Calculated properties

Compound	Space group	Functional	Remark	Result
Co4B3	C2/c, monoclinic	DFT-PBEsol	other calculations of this phase find no net moment	total magnetic moment 1.02 μB/formula unit
CaCu(AsO4)(OH)	P212121	DFT (r2SCAN)	-	magnetic moment 0.00 μB per formula unit
chalcopyrite BeCN2	I-42d, tetragonal	DFT (r2SCAN)	-	total magnetic moment 0.00 μB per formula unit
Cd2ZnO3	Cmc21, orthorhombic	hybrid DFT (HSE06)	-	magnetic moment 0.00 μB per formula unit
KAg2F4	I4/mmm	DFT (r2SCAN)	-	total magnetic moment per formula unit 0.00 μB
AgHf(BO3)2	C2/c	DFT (r2SCAN)	-	net moment 0.00 μB/formula unit
K2OsBr6	C2/m, monoclinic	HSE12	other calculations of this phase find no net moment	magnetic moment 2.00 μB/formula unit
Cs2EuO2	P-1, triclinic	DFT (r2SCAN)	the magnetic order is undecided	total spin moment 6.34 μB/formula unit